We ran G0W0@r2SCAN (with r2SCAN's spin-orbit coupling added) on LiYF4 (space group I41/a) and found that its calculated energy of the minimum direct gap above E_g in G₀W₀ with SO coupling is 0.00 eV.